compound, symmetry, theory, result
orthorhombic InAg3Sb, #59, DFT (PBEsol), cell volume 201.4 Å³; number of atoms in the cell 10
orthorhombic Fe6CoNi5Pt2, #38, EAM (force field), cell volume V 321.6 Å³; number of atoms in the cell 28; volume per atom 11.48 Å³
monoclinic NaCoMn2O6, #8, r2SCAN+U, unit cell volume (Z = 2) 235.2 Å³
hexagonal Hf3Al3C5, #194, DFT (PBEsol), unit cell volume 259.8 Å³; number of formula units Z 2